DFT results

| compound | space group | case | functional | result |
|---|---|---|---|---|
| Ni0.492Ir0.508 | Fm-3m | random alloy | r2SCAN | site-averaged size of the atomic-sphere spin moment on iridium 0.27 μB; site-averaged size of the atomic-sphere spin moment on nickel 0.72 μB |
| (La0.375Gd0.625)2O3 | P-3m1 | random alloy | r2SCAN | site-averaged size of the atomic-sphere spin moment on gadolinium 6.84 μB |
| Co2Mn0.5Hf0.5Sn | Fm-3m | random alloy | r2SCAN | site-averaged size of the atomic-sphere spin moment on cobalt 1.08 μB; site-averaged size of the atomic-sphere spin moment on hafnium 0.18 μB; site-averaged size of the atomic-sphere spin moment on manganese 3.57 μB |
| Ta2V0.917Ni0.083O6 | P4_2/mnm | random alloy | r2SCAN+U | site-averaged size of the atomic-sphere spin moment on vanadium 2.14 μB; site-averaged size of the atomic-sphere spin moment on nickel 1.72 μB |
| Pb0.25Mn0.75S | Fm-3m | random alloy | r2SCAN+rVV10 | site-averaged size of the atomic-sphere spin moment on manganese 4.29 μB |
| Sn0.857Mo0.143S2 | P-3m1 | random alloy | r2SCAN+rVV10 | site-averaged size of the atomic-sphere spin moment on molybdenum 0.53 μB |
| Sr0.167Ba1.833Ti6O13 | C2/m | random alloy | r2SCAN+U | site-averaged size of the atomic-sphere spin moment on titanium 0.16 μB |
| Be0.75Mn0.25Se | F-43m | random alloy | r2SCAN | site-averaged size of the atomic-sphere spin moment on manganese 4.21 μB |
| GdV0.25Ti0.75O3 | Pnma | random alloy | r2SCAN+U | site-averaged size of the atomic-sphere spin moment on gadolinium 6.82 μB; site-averaged size of the atomic-sphere spin moment on titanium 0.48 μB; site-averaged size of the atomic-sphere spin moment on vanadium 2.04 μB |